Computed values

cubic Fr₂TcCl₆ (Fm3̄m, No. 225) by r²SCAN+rVV10 => frequency of the highest phonon mode 339 cm^-1, zone-center wavenumber ν_LO of the highest longitudinal mode 336 cm^-1, mean vibrational frequency 148 cm^-1, T_D derived from the average phonon frequency 283 K, largest gap in the phonon spectrum 83 cm^-1, energy of zero-point lattice vibrations 27.5 meV atom⁻¹
Zn(0001) on Al2O3(100) (β-gallia structure) by r²SCAN+rVV10 with HSE06 band edges => Schottky barrier Φ_n 2.62 eV
tetragonal NbRhIrIn (I4̄m2, No. 119) by r²SCAN => lightness (L*) 78, CIELAB a* 0.00, CIELAB yellow-blue coordinate b* -3, C* 3
monoclinic TiSnS₃Se (Pm, No. 6), isolated sheet, 1 layer by HSE06+D3 => cleavage energy 0.23 J m⁻²
LiNpMo2O8 (C2) by r²SCAN+U => computed minimum direct band gap 1.01 eV, computed band gap with SOC 0.73 eV
orthorhombic UO₃ (Cmcm, No. 63) by r²SCAN+rVV10 => net magnetization 0.00 Bohr magnetons per atom
tetragonal CuZnHgBSe₄ (I4̄, No. 82), -0.5% uniaxial strain along [100] by mBEEF => computed band-gap energy 0.63 eV
trigonal Cu₂InGaO₄ (P3̄m1, No. 164), F_O center, site 2d at 1/3 2/3 0.42, in the growth that favours it most by r²SCAN with HSE06 band edges => E_form at the VBM (q = +1) 0.29 eV, E_form at the VBM (q = 0) 2.08 eV
TiF4 (I4/mmm) by HSE06 => computed E_g (monolayer) 5.46 eV
Hf4Ti3Nb (Pmm2) by r²SCAN => free-carrier plasma frequency 2.60 eV, v_F,rms 2.44 ×10⁵ m/s, ρ·λ 19.3 ×10⁻¹⁶ Ω m², smallest intraband plasma frequency 2.37 eV, ħω_p (max) 2.90 eV, product of resistivity and electron mean free path along the most favourable axis 16.3 ×10⁻¹⁶ Ω m²
tetragonal Ba₂Lu₂O₅ (P4/mmm, No. 123), -1.5% biaxial strain in the (001) plane by r²SCAN => atomic volume 16.9 A^3/atom
monoclinic Mn₃Pd₅ (P2/m, No. 10) by PBEsol => atomic volume 14.1 A^3/atom
tetragonal Sr₆Bi₃O₂ (I4/mmm, No. 139), neutral v_Bi center, site 4e at 0 0 0.18, Bi-rich by r²SCAN+rVV10 => unrelaxed defect formation energy 1.84 eV
trigonal ZnSnTeO₆ (P3̄1c, No. 163) by r²SCAN => electronic band gap at the r2SCAN level without SOC 1.36 eV
(0 0 1) tetragonal NdPd₂O₄ surface (I4₁/a, No. 88), outermost layer a half-occupied layer of Pd, subsurface 2 O by r²SCAN => vacuum work function 4.77 eV
D023 HfAl₃ (I4/mmm, No. 139) by r²SCAN => stiffness coefficient c11 224 GPa, stiffness coefficient c12 72.2 GPa, stiffness coefficient c13 54.4 GPa, stiffness coefficient c33 219 GPa, stiffness coefficient c44 91.3 GPa, stiffness coefficient c66 111 GPa